orthorhombic Ni5In2 (Cccm) / LDA / theoretical bandgap energy 0.00 eV
amorphous Ge–Te–S (36 at.% Ge, 28 at.% Te and 36 at.% S) / r2SCAN (remark: a learned potential made the glass) / static dielectric constant 12.475
triclinic C14H12ClIN2O3 (P-1) / r2SCAN + SOC / spin splitting of the valence band 0.00 meV / spin-splitting coefficient α_VB 0.00 eV Å / spin-splitting energy ΔE (CB) 0.00 meV / conduction-band spin-splitting coefficient α 0.00 eV Å
monoclinic Ag3PdF7 (Cm), (100) face, top layer 2 F, then F, from the bulk band edges / HSE06 / conduction band minimum below the vacuum level 6.14 eV